{"formula": "Cs2PbCd2S4", "sg": "C2/m", "xc": "r2SCAN+rVV10 shifted to the HSE06 gap", "threshold energy for direct absorption of 1 per micrometer [eV]": 3.04, "theoretical absorption edge offset above E_g [eV]": 0.45, "threshold energy for direct absorption of 10 per micrometer [eV]": 3.55, "linear absorption coefficient (direct transitions, 589 nm) [per μm]": 0.00, "η_max of an ideal 0.5 μm thick solar cell (direct transitions only) [%]": 3.7}